First-principles data

At the GGA-PBEsol level, orthorhombic Sr5Rh14B10 in Fmmm, orthorhombic shows a phonon-limited resistivity at 300 K of 23.0 μΩ cm. According to r²SCAN, Cu2MgGaS4 in I-42m has a field gradient Vzz (S) of 6.33 ×10²¹ V/m², a field gradient's asymmetry (S) of 0.89, a quadrupole coupling size (S) of 10.6 MHz and a highest NQR line (S) of 5.98 MHz. According to HSE, orthorhombic ZrPd3Au2 in Cmmm, orthorhombic (+2% biaxial strain parallel to (001), zero out-of-plane strain) has a lowest optical phonon at the zone centre (negative if imaginary) of 72.01 cm⁻¹. According to r²SCAN, cubic Ca7La in Fm-3m, cubic (NM calculation) has a volume of 42.5 Å³ per atom. According to r²SCAN, CsPbCuF6 in Imma has a computed least direct gap of 0.26 eV and a computed band gap with spin-orbit coupling of 0.25 eV. At the r²SCAN level, cubic La21Mn8Sn7C12 in Fm-3m, cubic shows a states at the Fermi level per eV per atom of its element (La 5d) of 0.92, a states at the Fermi level per eV per atom of its element (La 4f) of 0.075, a states at the Fermi level per eV per atom of its element (Mn 3d) of 0.74, a states at the Fermi level per eV per atom of its element (Sn 5s) of 0.007, a states at the Fermi level per eV per atom of its element (Sn 5p) of 0.25 and a states at the Fermi level per eV per atom of its element (C 2p) of 0.19. According to r2SCAN+rVV10, monoclinic Tl3Cr2PaSe6 in C2/m, monoclinic has a field gradient Vzz (Cr) of -0.62 ×10²¹ V/m², a field gradient's asymmetry (Cr) of 0.43, a quadrupole coupling size (Cr) of 2.26 MHz and a highest NQR line (Cr) of 1.16 MHz. At the r²SCAN level, orthorhombic Ce2OsN3 in Immm, orthorhombic shows an absorption of a small sphere in water (400 to 700 nm) of 23 μm²/μm³ and an absorption of a small sphere in water (700 to 1350 nm) of 4.8 μm²/μm³. According to r2SCAN+rVV10, the trigonal PtSe2 (0001)/hexagonal Ru (0001) interface has a work of separation of 1.88 J/m², a shortest distance across of 2.44 Å and a contact potential of -0.20 eV. According to r²SCAN, monoclinic Ba3EuIr2O9 in C2/c, monoclinic has a plasma frequency of 0.50 eV, a rms Fermi velocity of 0.82 ×10⁵ m/s, a resistivity times mean free path of 177 ×10⁻¹⁶ Ω m², a lowest plasma frequency of 0.40 eV, a highest plasma frequency of 0.60 eV and a resistivity times mean free path along best axis of 129 ×10⁻¹⁶ Ω m². At the r²SCAN level, orthorhombic Sr3CuFe2O8 in Pmmm, orthorhombic shows a formation energy of -2.18 eV per atom. At the HSE06 + SOC level, 2H-MoSe2 in P63/mmc shows a undoped Seebeck coefficient (a, 900 K) of -60 μV/K. At the mBEEF level, the Cl_O defect (site 1 of 6) in triclinic CdHg2SeO6 in P-1, triclinic (1 in every 24 substituted) shows a computed widest gap near the Fermi level of 0.709 eV and a computed gap between filled and empty levels of 0.709 eV. At the r2SCAN+U level, Sr3ScCrO6 in R-3c (at 300 K) shows a median free path (heat carriers) of 20 nm, a median speed (heat carriers) of 3.4 km/s and a median lifetime (heat carriers) of 6.6 ps. At the HSE level, hexagonal CaAlAsO in P63mc, hexagonal shows a volume of 18.7 Å³ per atom. At the HSE level, La on Zr's site next to Y on Zr's site in ZrSiO4 in I41/amd (remark: shallow levels aren't counted) shows a lowest stable charge of -2 e. At the r2SCAN+rVV10 level, rhombohedral AgAsP2Se6 in R-3, rhombohedral shows a field gradient Vzz (Ag) of -1.71 ×10²¹ V/m², a field gradient's asymmetry (Ag) of 0.00, a field gradient Vzz (As) of 1.24 ×10²¹ V/m², a field gradient's asymmetry (As) of 0.00, a quadrupole coupling size (As) of 9.35 MHz and a highest NQR line (As) of 4.67 MHz. According to r²SCAN, tetragonal Cd2SnS4 in I-4, tetragonal has a formation energy of -0.64 eV per atom. According to r²SCAN, trigonal ordered CdMnSe0.5Te1.5 in P3m1, trigonal (using the Cd2Zn2SeTe3 cell parameters) (remark: without LO-TO splitting) has a highest zone-center phonon of 214 cm⁻¹. At the r2SCAN+D3(BJ) level, Ga2SiSe in I-42d shows a formation energy of -0.30 eV per atom. At the r²SCAN level, a random alloy of Cu2Hg0.25Mn0.75GeS4 in Pmn21 shows a formation energy of -0.54 eV per atom. At the GGA-PBEsol level, trigonal GaAl2PBi2 in P3m1, trigonal shows a lowest optical phonon at the zone centre (negative if imaginary) of 29.56 cm⁻¹. According to r2SCAN+U+rVV10, monoclinic LiCaMnCl5 in C2/c, monoclinic has an energy above hull of 99 meV/atom and a density of 2.03 g/cm³. According to r2SCAN+rVV10, Sr2IrZn in R3m has a formation energy of -0.30 eV per atom.